First-principles data

In the lab, Gd2Mo3O12 (phase not stated) shows a density of 4.58 g/cm³ (single crystal). r2SCAN meta-GGA gives orthorhombic Gd2Mo3O12 in Pba2 an E above hull of 9 meV per atom, an E_coh of 6.16 eV atom⁻¹ and a calculated density of 4.53 g/cm^3.
r2SCAN+U predicts that monoclinic CoCrLi2O4 in P2/m has an E above hull of 11 meV per atom and a calculated density of 4.69 g/cm^3.
r2SCAN+rVV10 gives triclinic Ga2HgSTe3 in P1 an E above hull of 33 meV per atom, an E_coh of 2.90 eV atom⁻¹, a calculated density of 6.06 g/cm^3 and a formation energy per atom including spin-orbit coupling of -0.411 eV atom⁻¹.
r2SCAN+rVV10 predicts that tetragonal C8H9BCuF6N4 in P4/nbm has an E above hull of 228 meV per atom, an E_coh of 4.82 eV atom⁻¹ and a calculated density of 1.93 g/cm^3.
r2SCAN+U+rVV10 gives monoclinic I7SV3 in Cm an E above hull of 47 meV per atom, a calculated density of 5.07 g/cm^3 and a formation energy per atom including spin-orbit coupling of -0.589 eV atom⁻¹.
r2SCAN meta-GGA predicts that AgAlP2O7 in P21/c has an E above hull of 0.0 meV per atom, an E_coh of 5.38 eV atom⁻¹ and a calculated density of 4.19 g/cm^3.
r2SCAN+rVV10 predicts that tetragonal C10H6Br4Cl2HgN2 in P-4b2 has an E above hull of 278 meV per atom, an E_coh of 4.45 eV atom⁻¹, a calculated density of 3.28 g/cm^3 and a formation energy per atom including spin-orbit coupling of -0.049 eV atom⁻¹.
r2SCAN+rVV10 predicts that monoclinic C10H11BrO3 in Cc has an E above hull of 249 meV per atom, an E_coh of 4.74 eV atom⁻¹ and a calculated density of 1.85 g/cm^3.
r2SCAN+rVV10 gives tetragonal La5NaSe8 in I-4 an E above hull of 0.0 meV per atom, an E_coh of 5.41 eV atom⁻¹ and a calculated density of 6.04 g/cm^3.
r2SCAN+rVV10 gives orthorhombic KPaS4Y in Imma an E above hull of 111 meV per atom, an E_coh of 5.47 eV atom⁻¹, a calculated density of 3.92 g/cm^3 and a formation energy per atom including spin-orbit coupling of -1.976 eV atom⁻¹.
r2SCAN meta-GGA predicts that rhombohedral O8S2SnTl in R-3 has an E above hull of 62 meV per atom, an E_coh of 4.22 eV atom⁻¹, a calculated density of 4.76 g/cm^3 and a formation energy per atom including spin-orbit coupling of -1.370 eV atom⁻¹.
r2SCAN+rVV10 gives monoclinic CePuRb2Se4 in P2/m an E above hull of 0.0 meV per atom, an E_coh of 4.49 eV atom⁻¹ and a calculated density of 5.59 g/cm^3.